First-principles data

crystal; symmetry; theory; result
MgZnBiSbN4; Pc, #7; PET-OMat-S (machine-learned potential); "volume of the conventional unit cell 243.9 Å³; number of formula units Z 2"
BaSr2MgAg2; I4mm, #107; DFT (r2SCAN); "volume of the conventional unit cell 803.0 Å³; number of formula units Z 4; volume per atom 33.46 Å³"
ordered Al2Te0.5S1.5Se; Cm, #8; DFT (r2SCAN); "volume of the conventional unit cell 535.9 Å³; number of atoms in the cell 20"
ordered Ba0.875Sr0.125Bi2O6; P-31m, #162; DFT (r2SCAN); "volume of the conventional unit cell (72 atoms) 1248 Å³; volume per atom 17.34 Å³"
CdSn2I6; C2/m, #12; rVV10; "volume of the conventional unit cell 718.7 Å³; number of atoms in the cell 18"
TiCu3; Pmmn, #59; DFT (PBEsol); "volume of the conventional unit cell 99.34 Å³; number of atoms in the cell 8"
NaLiCdSnS4; P2/m, #10; HSE06+D3; "volume of the conventional unit cell 300.0 Å³; number of atoms in the cell 16"
Pd3NiS4; P42/m, #84; MACE-MPA-0 (machine-learned potential); "volume of the conventional unit cell 277.8 Å³; number of formula units Z 2"